Computed values

We ran MACE-MPA-0 (machine-learned potential) on Al4Co5 (I4/mmm, #139) and found that its cell volume V is 213.1 Å³, its number of formula units Z is 2 and its volume per atom is 11.84 Å³. When Re3NiB (P63/mmc, #194) is calculated with DFT-r2SCAN, the cell volume V is 124.9 Å³ and the number of formula units Z is 2. We ran r2SCAN+rVV10 on GeBrF (Pna21, #33) and found that its cell volume V is 275.6 Å³ and its number of atoms in the cell is 12. We ran DFT-PBEsol on Ba2CaB2Se5S (P1) and found that its cell volume V is 286.0 Å³, its number of atoms in the cell is 11 and its volume per atom is 26.00 Å³. We ran PET-OMat-S (machine-learned potential) on Ga4As3Sb (Amm2, #38) and found that its cell volume V is 405.9 Å³ and its number of formula units Z is 2. We ran DFT-r2SCAN on LiCuMgSe2 (P3m1, #156) and found that its cell volume V (5 atoms) is 90.05 Å³. We ran GFN1-xTB (tight binding) on Ga7NAs6 (R3m, #160) and found that its cell volume V (hexagonal axes, Z = 3) is 938.8 Å³. When Sr3Cu2Sc2O5S2 (I4/mmm, #139) is calculated with DFT-r2SCAN, the cell volume V is 429.2 Å³ and the number of formula units Z is 2. When Sr2SnSb2 (P4/mbm, #127) is calculated with r2SCAN+SOC, the cell volume V (10 atoms) is 328.2 Å³. We ran r2SCAN+rVV10 on LiSbN2 (Pmc21, #26) and found that its cell volume V (Z = 2) is 102.4 Å³. We ran DFT-PBE on diyttrium carbide (R-3m, #166) and found that its cell volume V (hexagonal axes) is 207.1 Å³ and its number of formula units Z is 3. When Fe3CoNi8 (P2/m, #10) is calculated with MACE-MPA-0 (machine-learned potential), the cell volume V (Z = 1) is 134.2 Å³. When SrCoF5 (C2/c) is calculated with PBE+U, the cell volume V (28 atoms) is 455.8 Å³. We ran PET-MAD-S 1.6 (machine-learned potential) on BaSnGe3O9 (P-6c2) and found that its cell volume V is 427.9 Å³ and its number of formula units Z is 2. When Sn2ZnS2Se (P3m1, #156) is calculated with DFT-PBE, the cell volume V (Z = 1) is 190.2 Å³ and the volume per atom is 31.70 Å³. When Gd4Cu2O (I4/mmm) is calculated with DFT-r2SCAN, the cell volume V (14 atoms) is 310.5 Å³. When Sn3ZnS4 (P3m1) is calculated with DFT-r2SCAN, the cell volume V (8 atoms) is 244.7 Å³. We ran SCAN on B3 aluminum antimonide and found that its cell volume V (Z = 4) is 235.2 Å³ and its volume per atom is 29.40 Å³. When Co3Pd4Ni3 (Cm, #8) is calculated with EAM (force field), the cell volume V (20 atoms) is 255.3 Å³ and the volume per atom is 12.77 Å³. We ran DFT-PBE on MgZn2Te3 (Pmm2) and found that its cell volume V is 373.5 Å³ and its number of atoms in the cell is 12. When Be2C (Fm-3m) is calculated with DFT-PBEsol, the cell volume V is 80.38 Å³ and the number of atoms in the cell is 12. When Ca2GaSi (Amm2, #38) is calculated with DFT-r2SCAN, the cell volume V is 200.3 Å³ and the number of formula units Z is 2. When half-Heusler HfPtPb (F-43m) is calculated with AM05, the cell volume V (Z = 4) is 262.8 Å³. When sodium cuprate(III) (Cmcm, #63) is calculated with r2SCAN+U, the cell volume V (Z = 4) is 206.1 Å³. We ran DFT-r2SCAN on MgThUO6 (P-31c, #163) and found that its cell volume V is 255.2 Å³ and its number of atoms in the cell is 18. We ran rev-vdW-DF2 on MgGeO2 (P4/nmm, #129) and found that its cell volume V (Z = 2) is 107.7 Å³ and its volume per atom is 13.46 Å³. We ran MACE-MPA-0 (machine-learned potential) on V2MoAl (P42/mmc, #131) and found that its cell volume V (8 atoms) is 115.8 Å³. When Sr2PdAu3Ge4 (C222, #21) is calculated with PET-OMat-S (machine-learned potential), the cell volume V (20 atoms) is 434.0 Å³. When SrEr2O4 (Pnma, #62) is calculated with DFT-HSE06, the cell volume V is 397.9 Å³, the number of formula units Z is 4 and the volume per atom is 14.21 Å³. When CeIr (P63/mmc, #194) is calculated with PET-OMat-S (machine-learned potential), the cell volume V is 93.48 Å³, the number of formula units Z is 2 and the volume per atom is 23.37 Å³. We ran DFT-PBEsol on Al5Co3 (Im-3m, #229) and found that its cell volume V is 195.1 Å³, its number of formula units Z is 2 and its volume per atom is 12.19 Å³. When PbAlO3 (Pm-3m, #221) is calculated with r2SCAN-L, the cell volume V is 54.26 Å³ and the number of formula units Z is 1.